## V₂GaO₆ [Cm, no. 8]
G₀W₀@HSE06 results
minimum spin-conserving direct band gap (HSE06+G0W0): 2.26 eV
CBM spin splitting ΔE_CBM (G₀W₀/HSE06): 0.00 eV
Eg (G0W0/HSE06): 2.21 eV
VBM exchange splitting ΔEex (G₀W₀/HSE06): 2.26 eV